{"formula": "BaPt electrode on amorphous Al2O3", "xc": "DFT-r2SCAN", "remark": "a learned potential made the glass; this method failed a lab check: effective work function on HfO₂", "effective work function [eV]": 3.35}
{"formula": "crystalline Ta3WN4 electrode on amorphous HfO2, interfacial oxygen 2 nm⁻²", "xc": "DFT-r2SCAN", "remark": "a learned potential made the glass; this method failed its lab check", "effective work function [eV]": 4.818}
{"formula": "crystalline WN electrode on amorphous Al2O3, interfacial oxygen 7 nm⁻²", "xc": "DFT-r2SCAN", "remark": "a learned potential made the glass; this method failed its lab check", "effective work function [eV]": 5.679}
{"formula": "crystalline Nb3Mo on amorphous HfO2", "xc": "DFT-r2SCAN", "remark": "a learned potential made the glass; this method failed its lab check", "effective work function [eV]": 3.926}